Computed values

Ta3Ga2N (P4_132), O interstitial defect (O(i)) | DFT (r2SCAN) | binding energy of one added O atom: 1.40 eV | volume that one added O atom takes up: 9.9 Å³ | change of the cell's net moment with one O atom added: 0.00 μB
Hf5Ge3 (P63/mcm), interstitial O | DFT (r2SCAN) | binding energy of one added O atom: 5.47 eV | volume that one added O atom takes up: -3.6 Å³ | change of the cell's net moment with one O atom added: 0.00 μB